{"formula": "LiLu2RuO6", "sg": "P21/c", "xc": "DFT (r2SCAN)", "volume of the conventional unit cell [Å³]": 217.6, "number of atoms in the cell": 20}
{"formula": "In6BP4As3", "sg": "R3m, no. 160", "xc": "GFN1-xTB (tight binding)", "volume of the conventional unit cell (hexagonal axes) [Å³]": 1055, "number of atoms in the cell": 42}
{"formula": "Zr16InC8Te7", "sg": "P-6m2, no. 187", "xc": "DFT (r2SCAN)", "volume of the conventional unit cell [Å³]": 583.4, "number of atoms in the cell": 32}
{"formula": "KLaNiWO6", "sg": "P21/m, no. 11", "xc": "hybrid DFT (HSE06)", "volume of the conventional unit cell [Å³]": 246.6, "number of formula units Z": 2}
{"formula": "K4ZnAsP", "sg": "R3m, no. 160", "xc": "PET-OMat-S (machine-learned potential)", "volume of the conventional unit cell (hexagonal axes) [Å³]": 761.2, "number of formula units Z": 3}
{"formula": "Sc3PdPt2In3", "sg": "P-62m", "xc": "DFT (r2SCAN)", "volume of the conventional unit cell [Å³]": 173.4, "number of atoms in the cell": 9, "volume per atom [Å³]": 19.27}
{"formula": "TaPd6Al", "sg": "P4/mmm, no. 123", "xc": "DFT (PBEsol)", "volume of the conventional unit cell [Å³]": 116.8, "number of atoms in the cell": 8}
{"formula": "Ba6PdPt2", "sg": "P-3m1, no. 164", "xc": "r2SCAN+rVV10", "volume of the conventional unit cell [Å³]": 400.4, "number of formula units Z": 1}
{"formula": "TiPt2", "sg": "Cmcm, no. 63", "xc": "EAM (force field)", "volume of the conventional unit cell [Å³]": 189.4, "number of formula units Z": 4}
{"formula": "AuInSn", "sg": "Amm2, no. 38", "xc": "MACE-MPA-0 (machine-learned potential)", "volume of the conventional unit cell [Å³]": 613.0, "number of formula units Z": 8, "volume per atom [Å³]": 25.54}
{"formula": "CrWO4", "sg": "P-1, no. 2", "xc": "DFT (PBE)", "volume of the conventional unit cell (12 atoms) [Å³]": 127.0, "volume per atom [Å³]": 10.58}
{"formula": "Y3Al", "sg": "Pm-3m", "xc": "DFT (r2SCAN)", "volume of the conventional unit cell [Å³]": 109.5, "number of atoms in the cell": 4}